DFT results

We ran GGA-PBE on zincblende aluminium phosphide [F-43m] and found that its unit cell volume (8 atoms) is 166.9 Å³. We ran HSE on WTaNaO6 [C2/c] and found that its unit cell volume (36 atoms) is 478.1 Å³ and its volume per atom is 13.28 Å³. When Sn3S2I2 [C2/m] is calculated with SCAN+rVV10, the unit cell volume (Z = 2) is 459.1 Å³ and the volume per atom is 32.79 Å³. We ran GGA-PBEsol on PtBaSi3 [I4mm] and found that its unit cell volume is 191.7 Å³ and its number of atoms in the cell is 10. When AuHf2 [I4/mmm] is calculated with GGA-PBE, the unit cell volume is 123.2 Å³ and the number of formula units Z is 2. When Y2Co7 [R-3m] is calculated with r²SCAN, the unit cell volume (hexagonal axes) is 776.5 Å³ and the number of formula units Z is 6. When Sn2MgAgTe4 [P2/m] is calculated with r2SCAN+rVV10, the unit cell volume (8 atoms) is 224.7 Å³ and the volume per atom is 28.09 Å³. We ran MS2 on Cr7C3 [Pnma] and found that its unit cell volume is 370.0 Å³, its number of atoms in the cell is 40 and its volume per atom is 9.250 Å³. When Pd5CaGe3 [Cmcm] is calculated with r²SCAN, the unit cell volume is 648.0 Å³ and the number of formula units Z is 4. When CdRb2F2Cl2 [I4/mmm] is calculated with HSE, the unit cell volume (Z = 2) is 342.2 Å³. When Nb4Ba3O12 [Im-3m] is calculated with r²SCAN, the unit cell volume is 532.0 Å³ and the number of formula units Z is 2. When Re2La3O10 [C2/m] is calculated with r²SCAN, the unit cell volume (Z = 2) is 400.2 Å³. We ran r²SCAN on Pd3S2 [R32] and found that its unit cell volume (hexagonal axes, 15 atoms) is 257.6 Å³. When V3AsTe3 [P63/m] is calculated with r²SCAN, the unit cell volume is 340.5 Å³ and the number of formula units Z is 2. We ran PET-OMat-S (machine-learned potential) on Hg2Cu2Mg3P4 [P-3m1] and found that its unit cell volume (Z = 1) is 198.5 Å³. We ran r²SCAN on Y9ON6F5 [Cm] and found that its unit cell volume is 592.2 Å³ and its number of atoms in the cell is 42. We ran r2SCAN+rVV10 on hexagonal perovskite cesium trichlorocuprate(II) [P6122] and found that its unit cell volume is 792.6 Å³ and its number of atoms in the cell is 30. We ran r²SCAN on CrLuB4 [Pbam] and found that its unit cell volume (24 atoms) is 225.6 Å³. When IrNbSi [F-43m] is calculated with GGA-PBEsol, the unit cell volume (12 atoms) is 204.5 Å³. When Cm3P2S [Immm] is calculated with r²SCAN, the unit cell volume is 283.6 Å³, the number of atoms in the cell is 12 and the volume per atom is 23.63 Å³. We ran revPBE+D3 on RbBi2 [Fd-3m] and found that its unit cell volume is 861.8 Å³ and its number of atoms in the cell is 24. We ran vdW-DF-cx on delafossite CuLaO2 [R-3m] and found that its unit cell volume (hexagonal axes, 12 atoms) is 217.1 Å³. We ran r²SCAN on Ba31O31HBr [P1] and found that its unit cell volume (Z = 1) is 1377 Å³ and its volume per atom is 21.52 Å³. When Pt5IrWTa [Amm2] is calculated with PET-OMat-S (machine-learned potential), the unit cell volume (Z = 2) is 249.3 Å³. When ScGaN2 [Cm] is calculated with GGA-PBE, the unit cell volume is 314.5 Å³, the number of atoms in the cell is 24 and the volume per atom is 13.10 Å³. We ran r²SCAN on SnScCuS4 [Imma] and found that its unit cell volume (Z = 4) is 570.9 Å³ and its volume per atom is 20.39 Å³. When Ba2SbF [P4/mmm] is calculated with RPBE, the unit cell volume (Z = 1) is 144.8 Å³. When CuNa4TeO6 [C2/c] is calculated with r²SCAN, the unit cell volume (48 atoms) is 565.9 Å³. When Ga2Ge [P2/c] is calculated with r²SCAN, the unit cell volume is 1483 Å³, the number of formula units Z is 24 and the volume per atom is 20.60 Å³. When delta-CsPbI3 [Pnma] is calculated with PET-MAD-S 1.6 (machine-learned potential), the unit cell volume is 922.3 Å³, the number of formula units Z is 4 and the volume per atom is 46.11 Å³. When Pb2SeTe [Cm] is calculated with r²SCAN, the unit cell volume is 776.6 Å³ and the number of formula units Z is 6. We ran BEEF-vdW on MgBi2O6 [P42/mnm] and found that its unit cell volume is 242.3 Å³ and its number of atoms in the cell is 18.